{"formula": "Sr2CaIrS6", "sg": "P2_1/c, no. 14", "xc": "MACE-MPA-0 (machine-learned potential)", "unit-cell volume [Å³]": 463.6, "number of atoms in the cell": 20}
{"formula": "SrMgAgAl2", "sg": "Imm2", "xc": "r2SCAN", "volume of the conventional unit cell [Å³]": 233.7, "number of formula units Z": 2}
{"formula": "Ag2HgSnSTe3", "sg": "Cc, no. 9", "xc": "HSE06", "unit cell volume (32 atoms) [Å³]": 1009}
{"formula": "thortveitite-type In2Si2O7", "xc": "PBEsol", "cell volume V (Z = 2) [Å³]": 265.2}
{"formula": "K2Yb2BiP", "sg": "P4mm, no. 99", "xc": "r²SCAN+rVV10", "volume of the unit cell [Å³]": 206.9, "number of formula units Z": 1}
{"formula": "Ru", "sg": "Im-3m, no. 229", "xc": "PET-OMat-S (machine-learned potential)", "cell volume V (2 atoms) [Å³]": 28.60, "volume per atom [Å³]": 14.30}
{"formula": "Ti2Rh5Sn", "sg": "Pbam, no. 55", "xc": "r2SCAN", "cell volume V [Å³]": 236.2, "number of formula units Z": 2, "volume per atom [Å³]": 14.76}
{"formula": "C14H15N3O", "sg": "P21", "xc": "r²SCAN+rVV10", "volume of the unit cell (Z = 2) [Å³]": 582.1}
{"formula": "VWNi6", "sg": "P4/mmm, no. 123", "xc": "r2SCAN", "volume of the conventional unit cell [Å³]": 90.00, "number of formula units Z": 1, "volume per atom [Å³]": 11.25}
{"formula": "Ag2FeBr4", "sg": "Cmmm, no. 65", "xc": "optB88-vdW", "volume of the conventional unit cell (Z = 2) [Å³]": 364.1, "volume per atom [Å³]": 26.01}
{"formula": "ZrSe3", "sg": "P2_1/m, no. 11", "xc": "HSE06+D3(BJ)", "conventional cell volume (Z = 2) [Å³]": 179.6}
{"formula": "Co3Si", "sg": "Pmmn", "xc": "PBEsol", "unit cell volume (Z = 2) [Å³]": 82.39}
{"formula": "gillespite I (BaFeSi4O10)", "xc": "vdW-DF3-opt2", "conventional cell volume (64 atoms) [Å³]": 921.6, "volume per atom [Å³]": 14.40}
{"formula": "LiZnIn3Bi4", "sg": "P-42m, no. 111", "xc": "r²SCAN+rVV10", "cell volume (Z = 1) [Å³]": 293.7, "volume per atom [Å³]": 32.63}
{"formula": "In6O", "sg": "R-3m, no. 166", "xc": "PBEsol", "volume of the unit cell (hexagonal axes, Z = 6) [Å³]": 1278, "volume per atom [Å³]": 30.43}
{"formula": "Heusler MgPd2In", "xc": "r2SCAN", "cell volume V (16 atoms) [Å³]": 265.3}